DFT results

r²SCAN+rVV10 gives LaAuBi in #12 an interband ε2 (0.5 eV) of 28, an interband ε2 (0.75 eV) of 25, an interband ε2 (1 eV) of 21, an interband ε2 (1.25 eV) of 21, an interband ε2 (1.5 eV) of 25 and an interband ε2 (2 eV) of 25.

r²SCAN+rVV10 gives RbFeSe2 in #15 an electrons per atom (filled shells, Rb 4p) of 6.0, a band centre from the valence band top (filled shells, Rb 4p) of -10.86 eV, an electrons per atom (filled shells, Fe 3d) of 6.3, a band centre from the valence band top (filled shells, Fe 3d) of -3.67 eV, an electrons per atom (filled shells, Se 4p) of 4.9 and a band centre from the valence band top (filled shells, Se 4p) of -2.32 eV.

HSE06 gives MgMnGe2O6 in #14 a sizes of the largest moments within atomic spheres (Mn) of 4.19 μB.

r²SCAN+rVV10 gives Cs2PtP2 in #63 a field gradient Vzz (P) of 4.32 ×10²¹ V/m² and a field gradient's asymmetry (P) of 0.53.

vdW-DF3-opt2 predicts that Mg2AgAlTe4 in #121 has a formation energy of -0.59 eV/atom.

r²SCAN+U+rVV10, by a search for non-collinear orders gives FeO(OH) in #8 a net moment with spins free to turn of 0.00 μB per formula unit.

HSE06 gives an oxygen monovacancy (VO) in orthorhombic Bi2SiO5 in #36 (Wyckoff site 8b, x = 0.25, y = 0.49, z = 0.22) (remark: further charges may be stable) a transition level above valence band (+2/0) of 2.58 eV and a transition level below conduction band (+2/0) of 1.45 eV.

r²SCAN+rVV10 with HSE06 band edges gives 1L-phosphorene on a Rh(100) electrode (remark: the sheet didn't stay whole; this method failed a lab check: a barrier's change between two contacts, against spectra) an electron barrier of 0.221 eV and a hole barrier of 1.296 eV.

r2SCAN predicts that Sr6CdHf(BO3)6 in #148 (T = 600 K) has a lattice thermal conductivity (a) of 0.98 W/(m K), a lattice thermal conductivity (b) of 0.98 W/(m K) and a lattice thermal conductivity (c) of 1.2 W/(m K).

HSE06 predicts that CoTe6O13 in #2 has a calculated band gap of 3.92 eV.

r2SCAN predicts that Bi2YS4Cl in C2/m (at 1 GPa) has a volume of 24.2 Å³/atom.

rVV10 gives Ti3Se2 in #139 (constrained to the Hf3Se2 lattice) (remark: without LO-TO splitting) a highest zone-center phonon frequency of 314 cm-1.

r2SCAN predicts that CaHfO3 in Cmcm has a formation energy of -3.62 eV/atom. As measured, CaHfO3 (Pnma) has a formation enthalpy of -425.1 kcal/mol (298 K).

r2SCAN gives Nb2O3 in #148 (T = 600 K) a cubic forces at classical thermal displacements percent of harmonic of 19, a four phonon percent of heat carrying phonons scattering of 4 and a tunnelling percent of conductivity of 6.

HSE06 predicts that CaMgO2 in #62 has a calculated least direct gap of 4.98 eV and a calculated band gap with spin-orbit coupling of 4.98 eV.

r2SCAN gives Cs2RbAgF6 in #225 an energy above hull of 0.0 meV/atom, a cohesive energy of 3.37 eV/atom and a density of 4.57 g/cm³.

r2SCAN gives Ni2RhPt3 in #123 a states at the Fermi level per eV per atom of its element (Ni 3d) of 1.21, a states at the Fermi level per eV per atom of its element (Rh 4d) of 1.31 and a states at the Fermi level per eV per atom of its element (Pt 5d) of 0.57.

r²SCAN+rVV10 predicts that Cs2LiYbI6 in #225 has a site moments (Yb) of 0.65 μB and a site moments (I) of 0.03 μB.

PBEsol predicts that Pb5S3Se2 in #166 (-4.5% [0001] uniaxial strain, lateral dimensions fixed) has a lowest optical phonon at the zone centre (negative if imaginary) of 37.84 cm⁻¹.

r2SCAN predicts that RhSn4 in #142 has an electrons per atom (filled shells, Rh 4d) of 8.5, a band centre from the Fermi level (filled shells, Rh 4d) of -2.74 eV, an electrons per atom (filled shells, Sn 5s) of 1.5, a band centre from the Fermi level (filled shells, Sn 5s) of -7.02 eV, an electrons per atom (filled shells, Sn 5p) of 2.4 and a band centre from the Fermi level (filled shells, Sn 5p) of -3.33 eV.

r2SCAN gives La2NiPtP2 in #187 an electrons per atom (filled shells, La 5d) of 2.1, a band centre from the Fermi level (filled shells, La 5d) of -3.07 eV, an electrons per atom (filled shells, La 4f) of 0.2, a band centre from the Fermi level (filled shells, La 4f) of -2.15 eV, an electrons per atom (filled shells, Ni 3d) of 8.9 and a band centre from the Fermi level (filled shells, Ni 3d) of -1.84 eV.

r²SCAN+rVV10 predicts that a-Hf0.48Zr0.29La0.23O1.885 (remark: a learned potential made the glass) has a density of 7.464 g/cm³, a Young's modulus of 125.867 GPa, a mean coordination of the cations of 6.505, a mean bond length of 2.208 Å and a formation energy of -3.731 eV/atom.

r2SCAN gives Ba3Ni3Ga8 in #71 an electrons per atom (filled shells, Ba 5p) of 5.9, a band centre from the Fermi level (filled shells, Ba 5p) of -13.57 eV, an electrons per atom (filled shells, Ni 3d) of 9.0, a band centre from the Fermi level (filled shells, Ni 3d) of -1.60 eV, an electrons per atom (filled shells, Ga 4s) of 1.2 and a band centre from the Fermi level (filled shells, Ga 4s) of -6.26 eV.

r2SCAN predicts that Ti4GeSi7 in P-1 has a net magnetic moment of 0.00 μB/atom.